Simulation summary

Lithium replacing zinc (LiZn) in cubic spinel zinc gallate was studied in DD-RSH-CAM, where its (+1/0) charge transition level above the VBM equals 1.51 eV, its (+1/0) charge transition level below the CBM equals 4.34 eV, its (0/-1) charge transition level above the VBM equals 1.79 eV and its (0/-1) charge transition level below the CBM equals 4.05 eV. Within r2SCAN+rVV10 with HSE06 band edges, O on N's site in C10H10N2S6Zn (space group C2/c) is found to have a (+1/0) charge transition level above the VBM of 1.15 eV, a (+1/0) charge transition level below the CBM of 2.15 eV, a (0/-1) charge transition level above the VBM of 2.42 eV and a (0/-1) charge transition level below the CBM of 0.88 eV. Within r2SCAN with HSE06 band edges, Li on Cd's site in chalcopyrite CdSiAs2 (space group I-42d) is found to have a (0/-1) charge transition level above the VBM of 0.02 eV and a (0/-1) charge transition level below the CBM of 1.41 eV. A vacant hydrogen site (VH) in KH3Se2O8 (space group No. 14) (4e (0.23, 0.57, 0.5)) was studied in HSE, where its (+1/-1) charge transition level above the VBM equals 1.78 eV and its (+1/-1) charge transition level below the CBM equals 4.04 eV. Germanium replacing aluminum paired with lanthanum replacing aluminum (GeAl–LaAl) in alpha-alumina (space group No. 167) was studied in r²SCAN (remark: some electrons of Ge_Al–La_Al(-3) may be the host's own), where its (-1/-3) charge transition level above the VBM equals 6.69 eV. A native lead interstitial (Pb_i) in Pb2B2O5 (space group No. 1) was studied in r2SCAN with HSE06 band edges (remark: further charges may be stable), where its (+2/+1) charge transition level above the VBM equals 2.17 eV, its (+2/+1) charge transition level below the CBM equals 1.60 eV, its (+1/0) charge transition level above the VBM equals 2.63 eV and its (+1/0) charge transition level below the CBM equals 1.13 eV. Within r2SCAN with HSE06 band edges, Si on Al's site in AlTaO4 (space group I41md) (remark: further charges may be stable) is found to have a (+1/0) charge transition level above the VBM of 3.50 eV and a (+1/0) charge transition level below the CBM of 0.77 eV. Within r2SCAN with HSE06 band edges, S on O's site in BaMgTe2O7 (space group Ama2) (site 8c at 0.01 0.14 0.69) (remark: further charges may be stable) is found to have a (+2/0) charge transition level above the VBM of 1.71 eV and a (+2/0) charge transition level below the CBM of 2.10 eV. Lithium replacing cadmium (LiCd) in copper cadmium germanium selenide (space group No. 31) was studied in HSE, where its (0/-1) charge transition level above the VBM equals 0.05 eV and its (0/-1) charge transition level below the CBM equals 0.89 eV. A vacant magnesium site (VMg) in Mg5ZnO6 (space group No. 12) (Wyckoff site 4g, x = 0, y = 0.33, z = 0) was studied in r2SCAN with HSE06 band edges (remark: further charges may be stable), where its (-1/-2) charge transition level above the VBM equals 1.66 eV and its (-1/-2) charge transition level below the CBM equals 3.84 eV. Within r2SCAN with HSE06 band edges, the hydrogen interstitial (H_i) in K2NiF4-type Ba2ZrO4 is found to have a (+1/-1) charge transition level above the VBM of 3.26 eV and a (+1/-1) charge transition level below the CBM of 1.34 eV. Sulfur replacing nitrogen (SN) in BaSi6ON8 (space group No. 44) (4c lattice site at (0.23, 0, 0.44) in reduced coordinates) was studied in r2SCAN with HSE06 band edges, where its (+1/-1) charge transition level above the VBM equals 4.46 eV and its (+1/-1) charge transition level below the CBM equals 1.16 eV.